Compound & Symmetry & Method & Result \\
\hline
AlN & - & DFT-r2SCAN & conventional cell volume 41.62 Å³; number of atoms in the cell 4; volume per atom 10.40 Å³ \\
rhombohedral ZnSiO$_3$ & #161 & DFT-HSE06 & cell volume (hexagonal axes) 251.3 Å³; number of atoms in the cell 30; volume per atom 8.377 Å³ \\
orthorhombic Au$_2$Ag$_3$Ca & #44 & HISS+SOC & conventional cell volume (Z = 2) 241.3 Å³; volume per atom 20.11 Å³ \\
TaMn2Si & Fm-3m & SevenNet-0 (machine-learned potential) & unit-cell volume (16 atoms) 202.1 Å³; volume per atom 12.63 Å³ \\
orthorhombic PtZrGe & #62 & PET-MAD-S 1.6 (machine-learned potential) & unit cell volume 206.0 Å³; number of atoms in the cell 12 \\
Li6NI3 & P-3m1 & TPSS & cell volume 199.9 Å³; number of formula units Z 1 \\
CuAl5 & P4/mmm & DFT (LDA) & unit cell volume 88.62 Å³; number of atoms in the cell 6; volume per atom 14.77 Å³ \\
MgAuBi & F-43m & r2SCAN+rVV10 & unit cell volume (Z = 4) 289.4 Å³ \\
tetragonal BiAuY$_2$ & #139 & DFT-r2SCAN & unit-cell volume 207.0 Å³; number of atoms in the cell 8 \\
monoclinic Nb$_{36}$NiSr$_5$O$_{96}$ & #6 & DFT-r2SCAN & conventional cell volume 1798 Å³; number of atoms in the cell 138 \\
tetragonal In$_3$Pt$_{12}$Mo & #123 & DFT-r2SCAN & unit-cell volume 255.2 Å³; number of formula units Z 1 \\
orthorhombic Sn$_2$Al$_2$BeN$_4$ & #26 & r2SCAN+rVV10 & unit cell volume 919.4 Å³; number of formula units Z 8 \\